First-principles data

With r2SCAN meta-GGA, we obtain for KCdAsO4 (R-3) a dNN(As–O) of 1.67 Å, a dNN(Cd–O) of 2.26 Å and a dNN(K–O) of 2.60 Å.
Calculations on Sm2Zr3Ge4 (P2_1/c) with r2SCAN meta-GGA (remark: 4f moments left out; the magnetic order is undecided) yield a magnetic moment per atom of 0.03 μB per atom.
With HSE06 hybrid DFT, we obtain for Ga2AlAs3 (Cmc21) a calculated minimum direct band gap of 1.737 eV.
With r2SCAN+rVV10, we obtain for SbAsTeSe2 (R3m) a band-gap shift per unit pressure of -149 meV/GPa, a calculated derivative of the band gap with respect to ln V of 4.86 eV, a calculated direct band gap deformation potential ∂Eg,dir/∂ln V of 4.86 eV and a modulus of hydrostatic compression of 32.5 GPa.
With r2SCAN meta-GGA, we obtain for ThB2C (R-3m) a B0 of 185 GPa.
With r2SCAN meta-GGA, we obtain for YSc2Al9 (P4/mmm) an imaginary part of the interband dielectric function at 0.5 eV of 6.4, an imaginary part of the interband dielectric function at 0.75 eV of 9.0, an imaginary part of the interband dielectric function at 1 eV of 14, an imaginary part of the interband dielectric function at 1.25 eV of 16, an imaginary part of the interband dielectric function at 1.5 eV of 17 and an imaginary part of the interband dielectric function at 2 eV of 35.
With r2SCAN with HSE06 band edges, we obtain for a Sr-on-Cs substitution in CsSbF4 (Pbam) (Wyckoff position 4h (0.14, 0.76, 0.5), at the chemical potential limit most favourable to the defect) a formation energy with the Fermi level at midgap of 1.05 eV.
With r2SCAN meta-GGA, we obtain for Li2TiF6 (P4_2/mnm) a dNN(Ti–F) of 1.87 Å and a dNN(Li–F) of 2.00 Å.
With HSE06 + spin-orbit coupling, we obtain for the interface of GaAsSb (Sb fraction 0.3125) with InGaAs (In fraction 0.5), coherently strained to (001)-oriented In0.25Al0.75As a conduction-band offset (In0.5Ga0.5As minus GaAs0.6875Sb0.3125) of -0.357 eV, a valence-band offset (GaAs0.6875Sb0.3125 minus In0.5Ga0.5As) of 0.249 eV, a calculated bandgap of GaAs0.6875Sb0.3125 of 0.834 eV and a calculated bandgap of In0.5Ga0.5As of 0.727 eV.
Calculations on a (10-11)-oriented ζ′-Au5Sn surface (a half-occupied layer of Sn termination above Au) with r2SCAN meta-GGA yield a Δz of surface Sn (positive away from the slab center) of 0.07 Å.
Calculations on a (001)-oriented AcBiOTeS surface (P4/nmm) with r2SCAN+rVV10 yield a surface ionization potential of 5.24 eV.
Calculations on a NiSb2(010)/Ag2MoO4(110) stack with r2SCAN+rVV10 (remark: this method failed a lab check: work of separation) yield a work of separation W_sep of 1.15 J/m².
Calculations on Y3MgIn2 (Cmmm) with r2SCAN meta-GGA yield a ħω_max of 31 meV.
With r2SCAN meta-GGA, we obtain for Sc2RhCu (Pmma) a single-crystal elastic constant C44 of 47.8 GPa, a single-crystal elastic constant C55 of 57.1 GPa and a single-crystal elastic constant C66 of 52.6 GPa.
Calculations on a Sb monovacancy in anti-K2NiF4-type Ca4Sb2O with r2SCAN+rVV10 with HSE06 band edges (remark: further charges may be stable) yield a transition level ε(+2/+1) measured from the VBM of 0.59 eV, a transition level ε(+2/+1) measured down from the CBM of 0.95 eV, a transition level ε(+1/0) measured from the VBM of 1.53 eV and a donor ionization energy (+1/0) of 0.01 eV.
With r2SCAN shifted to the HSE06 gap, we obtain for LaCeAg2O2Te2 (P4mm) a calculated blueshift of the absorption onset from the bandgap of 0.14 eV, an optical absorption edge at 10 μm⁻¹ (direct transitions only) of 3.97 eV, a direct absorption coefficient at 589 nm of 0.00 per μm and a η_max of an ideal 0.5 μm thick solar cell (direct transitions only) of 7.7 %.
Calculations on CaAuO2 (C2/m) with PBEsol+D3 yield a ΔHf of -1.75 eV per atom.
Calculations on CsTlCu2Ti2Se6 (Pm) with GGA-PBEsol yield a V/N of 23.6 Å³ per atom.
With PET-OMAD-S (machine-learned potential), we obtain for Au6In (C2/m) a ΔHf of -0.08 eV per atom.
Calculations on C8H7ClO2Ru (P2_1/c) with r2SCAN+rVV10 yield a hull distance of 187 meV per atom, an E_coh of 5.10 eV per atom and a crystallographic density Dx of 2.06 g/cm3.
With r2SCAN+D3(BJ), we obtain for ZnHfO3 (R-3) a lowest zone-centre optic mode frequency (negative when imaginary) of 112.7 cm^-1, a relative permittivity εr (electronic contribution, averaged over directions) of 4.331, a n_avg (long-wavelength limit, mean over directions) of 2.081 and a Δn (ne − no) of -0.122.
With r2SCAN meta-GGA, we obtain for RbHoO2 (R-3m) a wavenumber of the most intense infrared band of 237 cm^-1, a maximum IR mode intensity of 1891 km/mol, a total infrared absorption intensity of 2502 km/mol and a highest longitudinal-optic (LO) polar mode frequency of 504 cm^-1.
With HSE06 hybrid DFT, we obtain for a Bi-on-La substitution in glassy O-La-Al (20 at.% La and 20 at.% Al, balance O) (remark: this method missed its lab check; a learned potential made the glass) a standard deviation over sites of the vertical charge transition level above the VBM, charge +1 to 0 of 0.27 eV and a standard deviation over sites of the vertical charge transition level above the VBM, charge -1 to 0 of 0.50 eV.
Calculations on Y5SnTe5 (C2/m) with r2SCAN+rVV10 yield a worst-axis resistivity scaling figure of merit ρ0 × λ of 58.1 ×10⁻¹⁶ Ω m².
With DFT-LDA, we obtain for Zr2SSeTe2 (P3m1) (-3% biaxial strain in the (0001) plane) a lowest zone-centre optic mode frequency (negative when imaginary) of 25.80 cm^-1.
Calculations on the interface of In0.8125Ga0.1875As0.6875P0.3125 with In0.875Ga0.125As0.4375P0.5625, coherently strained to (001)-oriented InP with HSE06 + spin-orbit coupling yield a conduction-band offset (In0.875Ga0.125As0.4375P0.5625 minus In0.8125Ga0.1875As0.6875P0.3125) of 0.079 eV, a valence-band offset (In0.8125Ga0.1875As0.6875P0.3125 minus In0.875Ga0.125As0.4375P0.5625) of 0.131 eV, a calculated bandgap of In0.8125Ga0.1875As0.6875P0.3125 of 0.728 eV and a calculated bandgap of In0.875Ga0.125As0.4375P0.5625 of 0.939 eV.
With r2SCAN+rVV10, we obtain for PdTe2 (Pnnm) a density of states at the Fermi level with spin-orbit coupling of 0.48 per eV per atom.
With r2SCAN meta-GGA, we obtain for ScMg2Pd2Ga (Pmc2_1) a real relative permittivity (n² − k²) at 633 nm of -9.0 and an optical dielectric constant (imaginary part, 633 nm) of 18.
With r2SCAN meta-GGA, we obtain for LaNiSb (I4_1md) a density of states at the Fermi level with spin-orbit coupling of 0.55 per eV per atom.
Calculations on Na2BO2(OH) (Pnma) with r2SCAN meta-GGA yield a single-crystal elastic constant C11 of 149 GPa, a single-crystal elastic constant C12 of 22.4 GPa, a single-crystal elastic constant C13 of 26.4 GPa, a single-crystal elastic constant C22 of 74.5 GPa, a single-crystal elastic constant C23 of 24.3 GPa and a single-crystal elastic constant C33 of 124 GPa.
With r2SCAN+rVV10, we obtain for Fr2NbSCl5 (I4mm) a hull distance of 0.0 meV per atom, a crystallographic density Dx of 4.45 g/cm3 and a formation energy with SOC of -1.905 eV per atom.
Calculations on a Cl-on-S substitution in hexagonal Ga2S3 (P6_1) (6a site, fractional coordinates 0.01, 0.67, 0.71, growth limit where the defect forms most readily) with r2SCAN with HSE06 band edges yield a charge-state +1 formation energy (EF at the VB maximum) of -0.86 eV, a charge-state -1 formation energy (EF at the VB maximum) of 3.47 eV, a charge-state -2 formation energy (EF at the VB maximum) of 6.77 eV and a charge-state -3 formation energy (EF at the VB maximum) of 9.87 eV.